Calculated properties

Within r²SCAN+U+rVV10, Cs3V2Cl9 (space group P63/mmc) is found to have an energy above hull of 0.0 meV/atom and a density of 3.43 g/cm³.
Co₃Ni₁₃ (space group Amm2, orthorhombic) was studied in r²SCAN, where its magnetisation equals 1.04 T and its spin polarisation at Fermi level equals -79 %.